DFT results

| Compound | Space group | Method | Real relative permittivity (n² − k²) at 633 nm | ε2 at 633 nm |
|---|---|---|---|---|
| Sc3TiAs4 | Cmmm | r2SCAN | 9.1 | 13 |
| La2Pt3CuP4 | P-4m2 | r2SCAN | 4.6 | 12 |
| Sr2AgAu | Pmc21 | r2SCAN | -6.5 | 9.3 |
| Sr4SnBi | #123 | r2SCAN | 9.4 | 5.7 |
| Sc6GeSi2Se3 | #12 | r2SCAN | 3.1 | 13 |
| La6SeS5 | #12 | r2SCAN+rVV10 | -3.1 | 2.0 |
| Ag2Au3Ga | #15 | r2SCAN | -20 | 8.2 |
| Ca2Ir2Sn | #71 | r2SCAN | -0.10 | 18 |
| Zr3Ru2Ir | #123 | r2SCAN | 1.2 | 18 |
| Hf4RuZn3 | P4/mmm | r2SCAN | 0.68 | 30 |
| CaLa2YSb4 | #10 | r2SCAN+rVV10 | 4.8 | 7.2 |
| CaNiRuGa2 | #119 | r2SCAN | -4.9 | 18 |
| ordered BaPd2Sb1.5P0.5 | #115 | r2SCAN | -5.3 | 7.9 |
| Ni6Cu2N | #225 | r2SCAN | -3.1 | 18 |
| Ti5GeSb3 | P63/mcm | r2SCAN | 2.7 | 16 |
| YSc3 | #194 | r2SCAN | 0.68 | 20 |